First-principles data

formula & symmetry & system & method & remark & result \\
\hline
Dion–Jacobson layered perovskite CsBa2Ta3O10 & - & W replacing Ta (W(Ta)), 2h position, fractional coordinates 0.5, 0.5, 0.21 & r2SCAN with HSE06 band edges & further charges may be stable & ZPL energy for hole capture by the 0 charge state 2.93 eV; Franck–Condon shift for hole capture at charge 0 0.98 eV; mean phonon energy of the q → q + 1 hole-capture transition with q = 0 83 meV; HR factor S, lower limit (h⁺ capture, charge state 0) 11.8; ΔEb (classical, nonradiative hole capture, q = 0) 0.97 eV; PL peak position for radiative hole capture by the 0 charge state 1.95 eV \\
SrCa2BiN & P4/mmm & vanadium replacing Ca & r2SCAN+rVV10 with HSE06 band edges & further charges may be stable & zero-phonon transition energy for electron capture by the q = +2 defect 0.49 eV; relaxation energy for electron capture in charge state +2 0.59 eV; mean energy of the phonons coupled to electron capture by a center of charge +2 37 meV; classical ΔEb for nonradiative electron capture at charge +2 0.00 eV \\